Calculations on F on S's site in MgCd3S4 [P-43m] (in the growth that favours it most) with r2SCAN+rVV10 with HSE06 band edges yield an energy of formation for net charge +1 with the electron chemical potential at the VBM of -0.01 eV and an energy of formation for net charge -1 with the electron chemical potential at the VBM of 4.39 eV. With r2SCAN with HSE06 band edges, we obtain for a Li self-interstitial in Li8N2Te [I41md, #109] (in the growth environment that most promotes this defect) an energy of formation for net charge +1 with the electron chemical potential at the VBM of -0.81 eV and an energy of formation for net charge 0 with the electron chemical potential at the VBM of 2.40 eV. With r2SCAN+rVV10 with HSE06 band edges, we obtain for N on Te's site in InSiTe3 [C2/m] (site 8j at 0.24 0.17 0.74, in the growth that favours it most) an energy of formation for net charge +1 with the electron chemical potential at the VBM of 2.89 eV and an energy of formation for net charge -1 with the electron chemical potential at the VBM of 4.20 eV. Calculations on N on the S site in BiInTeS2 [P21/m, #11] (2e (0.95, 0.25, 0.12), under optimal growth conditions for forming this defect) with r2SCAN+rVV10 with HSE06 band edges yield an energy of formation for net charge +1 with the electron chemical potential at the VBM of 2.53 eV, an energy of formation for net charge 0 with the electron chemical potential at the VBM of 2.65 eV and an energy of formation for net charge -1 with the electron chemical potential at the VBM of 2.79 eV. With r2SCAN+rVV10 with HSE06 band edges, we obtain for Mn on the Ge site in Ag2CdGeTe2Se2 [C2, #5] (in the growth environment that most promotes this defect) (remark: further charges may be stable) an energy of formation for net charge -1 with the electron chemical potential at the VBM of 1.47 eV and an energy of formation for net charge -2 with the electron chemical potential at the VBM of 2.38 eV. With r2SCAN with HSE06 band edges, we obtain for an Y vacancy defect in yttrium indium oxide [P63cm, #185] (growth environment in which the defect forms most readily, lattice site 4b (1/3, 2/3, 0.04)) an energy of formation for net charge +3 with the electron chemical potential at the VBM of 4.46 eV, an energy of formation for net charge +2 with the electron chemical potential at the VBM of 5.04 eV, an energy of formation for net charge +1 with the electron chemical potential at the VBM of 5.76 eV, an energy of formation for net charge -2 with the electron chemical potential at the VBM of 9.41 eV and an energy of formation for net charge -3 with the electron chemical potential at the VBM of 11.20 eV. Calculations on a N self-interstitial in beta-strontium cyanamide [R-3m, #166] (in the growth environment that most promotes this defect) with r2SCAN with HSE06 band edges yield an energy of formation for net charge +1 with the electron chemical potential at the VBM of 3.75 eV, an energy of formation for net charge 0 with the electron chemical potential at the VBM of 4.75 eV, an energy of formation for net charge -1 with the electron chemical potential at the VBM of 6.74 eV, an energy of formation for net charge -2 with the electron chemical potential at the VBM of 10.25 eV and an energy of formation for net charge -3 with the electron chemical potential at the VBM of 15.61 eV. Calculations on antisite P on the As sublattice in ordered KMgAs0.5P0.5 [P4mm, #99] (in the growth environment that most promotes this defect) with r2SCAN+rVV10 with HSE06 band edges yield an energy of formation for net charge 0 with the electron chemical potential at the VBM of 0.02 eV. With r2SCAN with HSE06 band edges, we obtain for Sm on the Sr site in Sr7GeN6 [Pbcn, #60] (8d site (0.2, 0.39, 0.12), in equilibrium with the host's decomposition products) an energy of formation for net charge +1 with the electron chemical potential at the VBM of -0.98 eV and an energy of formation for net charge 0 with the electron chemical potential at the VBM of 1.16 eV. Calculations on Ce on the Tb site in Rb2TbScTe4 [P2/m, #10] (in the growth environment that most promotes this defect) with r2SCAN+rVV10 with HSE06 band edges yield an energy of formation for net charge +1 with the electron chemical potential at the VBM of -0.12 eV and an energy of formation for net charge 0 with the electron chemical potential at the VBM of 0.14 eV. Calculations on a Ba vacancy defect in double perovskite Ba2MgMoO6 (in the growth environment that most promotes this defect) with r2SCAN with HSE06 band edges (remark: further charges may be stable) yield an energy of formation for net charge +2 with the electron chemical potential at the VBM of 2.34 eV, an energy of formation for net charge +1 with the electron chemical potential at the VBM of 3.38 eV, an energy of formation for net charge 0 with the electron chemical potential at the VBM of 4.71 eV, an energy of formation for net charge -1 with the electron chemical potential at the VBM of 5.20 eV and an energy of formation for net charge -2 with the electron chemical potential at the VBM of 6.21 eV. Calculations on Br on the Se site in CuP2Se [Pbca, #61] (in the growth environment that most promotes this defect) with r2SCAN+rVV10 with HSE06 band edges (remark: further charges may be stable) yield an energy of formation for net charge -1 with the electron chemical potential at the VBM of 2.07 eV.